Compound & Symmetry & Method & Remark & Result \\
\hline
MnFeTi$_3$O$_8$ & Cm, monoclinic & GGA-PBEsol & not the ground state & volume of the conventional unit cell 280.5 Å³; number of formula units Z 2 \\
AuZn$_2$ & Fm$\bar{3}$m, cubic & GGA-PBEsol & - & volume of the conventional unit cell 214.9 Å³; number of formula units Z 4 \\
W$_3$Ta$_3$PtAg & Pmmm, orthorhombic & GGA-PBEsol & - & volume of the conventional unit cell 130.7 Å³; number of formula units Z 1; volume per atom 16.33 Å³ \\
orthorhombic strontium hafnate & Pnma, orthorhombic & r2SCANh & - & volume of the conventional unit cell (Z = 4) 271.6 Å³ \\
Mg$_2$CdZnSe$_2$S$_2$ & C2, monoclinic & r2SCAN+D3(BJ) & - & volume of the conventional unit cell 380.1 Å³; number of formula units Z 2 \\
antiperovskite La3InN & Pm-3m & r2SCAN+rVV10 & - & volume of the conventional unit cell (Z = 1) 134.0 Å³; volume per atom 26.81 Å³ \\
CuIn$_3$As$_2$S$_2$ & P$\bar{4}$m2, tetragonal & PET-MAD-S 1.6 (machine-learned potential) & - & volume of the conventional unit cell (Z = 1) 197.2 Å³; volume per atom 24.65 Å³ \\
Au3BiSe4 & C2/m & GGA-PBEsol & - & volume of the conventional unit cell 360.2 Å³; number of formula units Z 2 \\